Calculated properties

We ran HSE06 on InGa2Al3As6 (P3m1) (+3% biaxial strain in the (0001) plane) and found that its lattice parameter along the a axis is 4.178 Å, its cell length c is 19.82 Å, its ρ is 4.349 g/cc, its ⟨dNN⟩ is 2.490 Å, its minimum distance from Ga to its nearest neighbors is 2.480 Å and its longest center-to-vertex distance in the Ga coordination polyhedron is 2.535 Å.